SrZn$_{3}$O$_{4}$ [R$\bar{3}$m] was studied in rigid-ion Morse (force field), where its cell volume V (hexagonal axes, Z = 3) equals 256.5 Å³.
Within DFT-PBEsol, manganese monoxide [Cmc2$_{1}$] is found to have a unit-cell volume of 95.74 Å³ and a number of atoms in the cell of 8.
PtCo3Al4 [P4/mmm] was studied in DFT-PBEsol, where its unit cell volume equals 96.14 Å³ and its number of atoms in the cell equals 8.
PdAl [P2$_{1}$3] was studied in DFT (LDA), where its volume of the conventional unit cell (8 atoms) equals 111.4 Å³ and its volume per atom equals 13.92 Å³.
Within r2SCAN+rVV10, KBa8Ag7Te8F8 [I-4m2] is found to have a unit cell volume of 1620 Å³ and a number of atoms in the cell of 64.
Ca$_{2}$PtSn [Cmc2$_{1}$] was studied in MACE-MPA-0 (machine-learned potential), where its cell volume (Z = 4) equals 403.3 Å³ and its volume per atom equals 25.21 Å³.
Within r2SCAN+U+rVV10, Mn$_{2}$Pt$_{3}$O$_{8}$ [C2/m] is found to have a volume of the unit cell (26 atoms) of 313.0 Å³.
ZrNbSi$_{2}$ [Pmc2$_{1}$] was studied in PET-OMat-S (machine-learned potential), where its volume of the unit cell (8 atoms) equals 132.4 Å³ and its volume per atom equals 16.56 Å³.
Within PET-MAD-S 1.6+D3(BJ) (machine-learned potential), C$_{3}$BrN [P2$_{1}$/m] is found to have a unit-cell volume (10 atoms) of 190.4 Å³ and a volume per atom of 19.04 Å³.
Within DFT-PBEsol, Rb$_{2}$I$_{2}$Br$_{3}$Cl [R3m] is found to have a conventional cell volume (hexagonal axes) of 854.1 Å³, a number of formula units Z of 3 and a volume per atom of 35.59 Å³.
Within DFT (LDA), MnFePt [P3m1] is found to have a cell volume (3 atoms) of 35.33 Å³.
Within DFT (LDA), BaAuSn [P6$_{3}$/mmc] is found to have a unit cell volume of 178.5 Å³ and a number of formula units Z of 2.
Within r2SCAN+rVV10, YAuSnSe3 [Pnma] is found to have a cell volume of 630.5 Å³ and a number of formula units Z of 4.
Within DFT-PBEsol, LiNbIrTl [F$\bar{4}$3m] is found to have a unit cell volume of 254.9 Å³, a number of formula units Z of 4 and a volume per atom of 15.93 Å³.
Be$_{8}$HfTa$_{3}$ [Fmmm] was studied in PET-OMat-S (machine-learned potential), where its cell volume V equals 568.3 Å³ and its number of atoms in the cell equals 48.
RbLaS2 [No. 194] was studied in DFT-HSE06, where its cell volume V (Z = 2) equals 246.0 Å³ and its volume per atom equals 30.76 Å³.